DFT results

With PBEsol, we obtain for orthorhombic calcium dibromide a calculated smallest valence-to-conduction band gap at the same k-point of 4.497 eV.
With r²SCAN, we obtain for tetragonal Ni₃Pr₄O₁₀ a theoretical density of 7.44 g/cc, an E_hull (compound itself excluded from the hull) of 12 meV/atom and a total density of states (TDOS) at EF of 0.09 per eV per atom.
With r²SCAN+rVV10, we obtain for RbBiMgNiO6 [P312] a bulk modulus B0 of 58 GPa.
With r²SCAN+rVV10, we obtain for SrRbBr₃ [Pnma] a formation energy per atom of -2.25 eV per atom.
With r²SCAN, we obtain for ZnEu₂Si₃ [P6/mmm] a theoretical density of 5.88 g/cc, an E_hull (compound itself excluded from the hull) of -32 meV/atom, an atomisation energy per atom of 3.91 eV per atom and a total density of states (TDOS) at EF of 0.54 per eV per atom.
Calculations on SnSe with 10^18.85 sodium dopant atoms per cubic centimetre, synthesized at 300 °C with the anion share set to 1 with HSE (33% exact exchange) defect energies in mass action yield a log₁₀ of the hole density in cm⁻³ of 18.85, a log10 of the compensating charge concentration in cm⁻³ of 13.42 and a chemical-potential supersaturation of 0.0206 eV.
Calculations on SnSrS₃ [Pnma] with PBE yield a theoretical density of 4.30 g/cc, an E_hull (compound itself excluded from the hull) of 27 meV/atom and an atomisation energy per atom of 3.89 eV per atom.
Calculations on Ra2SrF6 [I4/mmm] with HSE06 yield a magnetic moment per atom of 0.00 μB per atom.
With r²SCAN+U, we obtain for Fe₃Li₂Te₂O₁₂ [R3̄] a largest atomic magnetic moment of 3.97 μB and a magnetization of 0.00 T.
With HSE06, we obtain for Cu2SiSe3 [Imm2] a magnetic moment per atom of 0.00 μB per atom.
With r²SCAN+rVV10, we obtain for Cu₃K₃P₂ [R3̄m] a total (electronic + ionic) dielectric constant of 10.7.
Calculations on Ga₂ZnGeO₆ [R3] with HSE06 yield a calculated E_gap of 4.27 eV.